Calculated properties

At the GGA-PBEsol level, trigonal K2 P1 Sb1 Sn2 [P3m1] shows a unit cell volume of 193.5 Å³ and a number of atoms in the cell of 6.
According to r²SCAN, cubic N6 Ta3 Y1 [Ia3̄] has a volume of the conventional unit cell (80 atoms) of 995.2 Å³.